We ran r2SCAN on Li3ScU2Se6 (space group C2/m, monoclinic) and found that its ΔE_f is -1.65 eV atom⁻¹. When Bi2I4O13 (space group P212121, orthorhombic) is calculated with revPBE, the ΔE_f is -0.42 eV atom⁻¹. When Mg2NbPt3Sb3 (space group Cc, monoclinic) is calculated with r2SCAN, the ΔE_f is -0.77 eV atom⁻¹. We ran PET-OMAD-S (machine-learned potential) on L12 Pt3In (space group Pm-3m) and found that its ΔE_f is -0.37 eV atom⁻¹. When Pd21Ge8 (space group I41/a, tetragonal) is calculated with r2SCAN, the ΔE_f is -0.47 eV atom⁻¹. We ran r2SCAN+U on MgFeGe2O6 (space group C2/c, monoclinic) and found that its ΔE_f is -2.11 eV atom⁻¹. We ran optB86b-vdW on Pb4Bi (space group R-3m, rhombohedral) and found that its ΔE_f is 0.03 eV atom⁻¹. We ran r2SCAN+rVV10 on HfSnS3Se (space group Cm) (remark: doubtful: it includes the strain energy of another functional's geometry) and found that its ΔE_f is -1.19 eV atom⁻¹. We ran rVV10 on TiPt2S3Se3 (space group P3m1, trigonal) and found that its ΔE_f is -0.64 eV atom⁻¹. We ran r2SCAN+U on Ba2CoTeO6 (space group Fm-3m, cubic) and found that its ΔE_f is -2.22 eV atom⁻¹. We ran RPA@r2SCAN on Cr2CN (space group C2/m, monoclinic) (m/n superlattice, m = 2, n = 2) and found that its ΔE_f is -0.28 eV atom⁻¹. We ran r2SCAN on BaNiPtAl5 (space group Imm2, orthorhombic) and found that its ΔE_f is -0.67 eV atom⁻¹. When MnGaSi (space group I4/mmm, tetragonal) is calculated with PBEsol, the ΔE_f is -0.32 eV atom⁻¹. We ran r2SCAN on Tb3CuSnSe7 (space group P63) and found that its ΔE_f is -1.50 eV atom⁻¹. When ZrNbMo2S8 (space group P-6m2) is calculated with HSE06+D3(BJ) (remark: doubtful: it includes the strain energy of another functional's geometry), the ΔE_f is -1.16 eV atom⁻¹. We ran optB88-vdW on Au3Ga (space group R3) (remark: doubtful: it includes the strain energy of another functional's geometry) and found that its ΔE_f is -0.01 eV atom⁻¹. We ran HSE06 on Ba2Y2AsP (space group Imma, orthorhombic) and found that its ΔE_f is -0.99 eV atom⁻¹. When Cd3Sn2Se2Te3 (space group C2/m, monoclinic) is calculated with rVV10 (remark: doubtful: it includes the strain energy of another functional's geometry), the ΔE_f is -0.31 eV atom⁻¹. When LaNi2ZnAl4 (space group Immm, orthorhombic) is calculated with r2SCAN, the ΔE_f is -0.57 eV atom⁻¹. When YRhPdSn (space group F-43m, cubic) is calculated with r2SCAN, the ΔE_f is -0.81 eV atom⁻¹. We ran r2SCAN on Ba3Ca4 (space group I4/mmm, tetragonal) and found that its ΔE_f is 0.04 eV atom⁻¹. When CuHg2BS4 (space group I-4, tetragonal) is calculated with MACE-MPA-0+D3(BJ) (machine-learned potential), the ΔE_f is -0.32 eV atom⁻¹. When Co7AuAs16O48 (space group P1, triclinic) is calculated with r2SCAN+U, the ΔE_f is -1.34 eV atom⁻¹. We ran vdW-DF-cx on TiAu2 (space group I4/mmm, tetragonal) and found that its ΔE_f is -0.48 eV atom⁻¹.